With GGA-PBEsol, we obtain for CsCuO (space group Cmcm) a unit-cell volume (Z = 4) of 302.9 Å³.
With GGA-PBEsol, we obtain for Mg2Pt5AsP (space group P4mm) a unit-cell volume of 142.8 Å³ and a number of atoms in the cell of 9.
Calculations on InPb (space group P4/mmm) with GGA-PBEsol yield a unit-cell volume (2 atoms) of 55.86 Å³.
Calculations on Sc2NiAs (space group Amm2) with r²SCAN yield a unit-cell volume (Z = 2) of 141.2 Å³.
Calculations on Ag8Ge (space group I4/mmm) with r2SCAN+rVV10 yield a unit-cell volume (Z = 2) of 305.4 Å³.
Calculations on ZrMn2Si2 (space group I4/mmm) with GGA-PBE yield a unit-cell volume (Z = 2) of 144.7 Å³ and a volume per atom of 14.47 Å³.
With PET-OMat-S (machine-learned potential), we obtain for Mn2FePtNi4 (space group Pmm2) a unit-cell volume (8 atoms) of 96.17 Å³.
Calculations on NaCuSn2Te2Se (space group P63mc) with HSEsol yield a unit-cell volume of 375.8 Å³ and a number of formula units Z of 2.
With MACE-MPA-0 (machine-learned potential), we obtain for lithium peroxide (LiO) (space group F-43m) a unit-cell volume (8 atoms) of 87.83 Å³.
With r2SCAN+U, we obtain for Cs4KPu3Cl12 (space group Im-3m) a unit-cell volume (Z = 2) of 1456 Å³.
With r2SCAN+rVV10, we obtain for TaCu3Po4 (space group P-43m) a unit-cell volume of 219.4 Å³ and a number of formula units Z of 1.
Calculations on La3Lu2Al3O12 (space group Ia-3d) with r²SCAN yield a unit-cell volume (160 atoms) of 2147 Å³.
Calculations on 2H-indium arsenide with PBE+D4 yield a unit-cell volume (4 atoms) of 114.1 Å³.
Calculations on niobium carbide (NbC) (space group Amm2) with SOGGA yield a unit-cell volume of 44.99 Å³, a number of atoms in the cell of 4 and a volume per atom of 11.25 Å³.
Calculations on RbCdScTe3 (space group R-3m) with r²SCAN yield a unit-cell volume (hexagonal axes) of 1255 Å³ and a number of formula units Z of 6.
With SevenNet-l3i5 (machine-learned potential), we obtain for CaAlGeH (space group P3m1) a unit-cell volume of 72.28 Å³ and a number of formula units Z of 1.
With r²SCAN, we obtain for AgZnInSe3 (space group P1) a unit-cell volume of 157.1 Å³ and a number of atoms in the cell of 6.
With PET-OMat-S (machine-learned potential), we obtain for Co3Ni7 (space group C2/m) a unit-cell volume of 215.9 Å³ and a number of formula units Z of 2.
Calculations on CaPdF4 (space group I4/mcm) with GGA-PBEsol yield a unit-cell volume of 319.7 Å³, a number of atoms in the cell of 24 and a volume per atom of 13.32 Å³.
With r²SCAN, we obtain for LaEu2TaO6 (space group C2/m) a unit-cell volume (20 atoms) of 299.8 Å³.
With PET-OMat-S (machine-learned potential), we obtain for Pt3PdGe4 (space group Pm) a unit-cell volume of 134.4 Å³ and a number of atoms in the cell of 8.
With PET-OMat-S (machine-learned potential), we obtain for Ga3AsSb2 (space group Cmc21) a unit-cell volume of 669.0 Å³ and a number of atoms in the cell of 24.
With r²SCAN, we obtain for trinickel silicide (Ni3Si) (space group Fm-3m) a unit-cell volume of 167.6 Å³ and a number of formula units Z of 4.
Calculations on ordered Ge0.5Si0.5O2 (space group C2221) with r²SCAN yield a unit-cell volume of 344.0 Å³ and a number of atoms in the cell of 24.
With rev-vdW-DF2, we obtain for B1 cadmium oxide a unit-cell volume (8 atoms) of 106.7 Å³.
Calculations on infinite-layer SrCuO2 (space group P4/mmm) with GGA-PBEsol yield a unit-cell volume (4 atoms) of 51.71 Å³ and a volume per atom of 12.93 Å³.
Calculations on TaMoN2 (space group P-6m2) with GGA-PBEsol yield a unit-cell volume (Z = 1) of 41.22 Å³ and a volume per atom of 10.31 Å³.
Calculations on MnNi2 (space group Cm) with SevenNet-0 (machine-learned potential) yield a unit-cell volume of 138.7 Å³, a number of atoms in the cell of 12 and a volume per atom of 11.56 Å³.
With r²SCAN, we obtain for La2PtN2 (space group I4/mmm) a unit-cell volume of 178.7 Å³, a number of atoms in the cell of 10 and a volume per atom of 17.87 Å³.
With GGA-PBEsol, we obtain for calcium selenide (CaSe) (space group P63/mmc) a unit-cell volume (4 atoms) of 124.3 Å³.
With r2SCAN+U+rVV10, we obtain for Tl3MoCl5 (space group P21/m) a unit-cell volume (18 atoms) of 526.3 Å³.
With r²SCAN, we obtain for Ba2MgH6 (space group P-3m1) a unit-cell volume of 126.8 Å³ and a number of atoms in the cell of 9.